DFT results

With r²SCAN, we obtain for CaCrCuAs2 [I-4m2] an average partial charge on calcium by Bader partitioning of 1.47 e, an average partial charge on chromium by Bader partitioning of 0.84 e, an average partial charge on copper by Bader partitioning of 0.06 e and an average partial charge on arsenic by Bader partitioning of -1.19 e.
Calculations on La<sub>2</sub>Au<sub>12</sub>Al<sub>7</sub> [No. 174] with r²SCAN yield an average partial charge on lanthanum by Bader partitioning of 1.70 e, an average partial charge on gold by Bader partitioning of -1.35 e and an average partial charge on aluminum by Bader partitioning of 1.83 e.
Calculations on 1T-PtSe2 [P-3m1] with r2SCAN+rVV10 yield an average partial charge on platinum by Bader partitioning of 0.16 e and an average partial charge on selenium by Bader partitioning of -0.08 e.
Calculations on La3Pt2Zn2Si4 [Immm] with r²SCAN yield an average partial charge on lanthanum by Bader partitioning of 1.61 e, an average partial charge on platinum by Bader partitioning of -1.71 e, an average partial charge on zinc by Bader partitioning of -0.02 e and an average partial charge on silicon by Bader partitioning of -0.34 e.